Simulation summary

At the r2SCAN level, TaMoRuCo5 (Amm2) shows a conventional cell volume (16 atoms) of 191.0 Å³.

According to r2SCAN+rVV10, sulvanite Cu3NbS4 has a conventional cell volume of 160.5 Å³ and a number of formula units Z of 1.

According to PBE, Li2AgAl (F-43m) has a conventional cell volume of 250.9 Å³ and a number of formula units Z of 4.

According to PBEsol, fluorite-type MgF2 has a conventional cell volume (12 atoms) of 120.4 Å³.

At the r2SCAN level, 3C-SiC (F-43m) shows a conventional cell volume of 82.61 Å³ and a number of formula units Z of 4.

At the PET-OMat-S (machine-learned potential) level, YZn2Sn2 (P4/nmm) (remark: doubtful: it relaxed to a cell whose proportions differ from the given one's by over 8%) shows a conventional cell volume of 232.9 Å³ and a number of formula units Z of 2.

At the PET-OMAD-S (machine-learned potential) level, Ga2Al2S2Te3Se (P1) shows a conventional cell volume (10 atoms) of 269.8 Å³ and a volume per atom of 26.98 Å³.

According to MACE-MPA-0 (machine-learned potential), TiVO3 (R3c) has a conventional cell volume (hexagonal axes, 30 atoms) of 326.6 Å³.

According to PET-OMat-S (machine-learned potential), Pd2Ga (P-62m) has a conventional cell volume (9 atoms) of 135.9 Å³ and a volume per atom of 15.10 Å³.

According to r2SCAN, Zn3SeS2 (Cmc2_1) has a conventional cell volume of 494.2 Å³, a number of atoms in the cell of 24 and a volume per atom of 20.59 Å³.

At the PBEsol level, SrS4 (C2/c) shows a conventional cell volume of 429.0 Å³, a number of atoms in the cell of 20 and a volume per atom of 21.45 Å³.

At the LDA level, NiAs-type SnCu shows a conventional cell volume (Z = 2) of 71.65 Å³ and a volume per atom of 17.91 Å³.